DFT results

Compound; Symmetry; System; Functional; Theoretical Eg [eV]; measured
Ba2ZrS4; I4/mmm; -; HSE06; 1.37; -
Ge2Ta; #180; under an applied pressure of 10 GPa; HSE06; 0.00; Ge2Ta (C40, P6222) at ambient pressure: band gap 0 eV (a metal, no gap)
Ni8PdPt2; #12; -; HSE06; 0.00; -
Br5Hg2I4Tl5; #140; -; HSE06; 2.80; -
Y6WO12; R-3; -; DD-RSH-CAM; 5.49; -
Tl2CdZnF6; P4/mmm; at 6 GPa; HSE06; 5.06; -
H2Na3O6Re; #11; -; HSE06; 4.30; -
TlCuMnS2; I-4m2; -; HSE06; 2.11; -
AgGe2La2Pd; #187; -; r2SCAN; 0.00; -
SnW2O8; P-3m1; -; r²SCAN0; 6.90; -
KMg4Mn6O15; Im-3m; -; HSE06; 0.00; -
As2Mg2Y; -; slab cut parallel to the (11-20) plane, thickness: approx. 11 Å, indexing: ordered cell; BLYP; 0.00; -
F2N4Y5; #164; -; r²SCAN+rVV10; 0.00; -
Ca2LaNaSe4; #65; -; HSE12s; 2.86; -
PtSe6V2; #12; -; r²SCAN+rVV10; 0.00; -
ordered ZnS0.5Te0.5; #156; -2.4% (11-20) biaxial strain; HISS; 1.54; unstrained ZnS0.5Te0.5 (alloy): band gap 2.36 eV
GeMoSi; #65; -; HSE06; 0.00; -
B2PSb; #122; -; LDA; 0.89; -
HHgCl3; P-1; at 1.5 GPa; r²SCAN+D3(BJ); 3.11; -
B3BiS6; #1; -; HSE06; 1.76; -
CoFeGa; #164; -; HSE06; 0.00; -
Mg2SnSe4; Fd-3m; +0.8% biaxial strain in the (001) plane; PBEsol; 0.00; -
Ge3O9Y2; #176; -; DD-r²SCANH with spin-orbit coupling; 7.05; -
Cl8Li6Zn; #225; -; HSE06; 6.05; -